{"formula": "Fe5Co2Sn", "sg": "R-3m", "xc": "r2SCAN meta-GGA", "magnetic moment [μ_B/atom]": 2.0}